Simulation summary

1. Cs2AuInBr6 (I4/mmm): r2SCAN+rVV10 cell volume V (Z = 2) 680.0 Å³, volume per atom 34.00 Å³
2. Pt₃Ni₂Y (Cmmm): PET-OMat-S (machine-learned potential) cell volume V (Z = 2) 197.2 Å³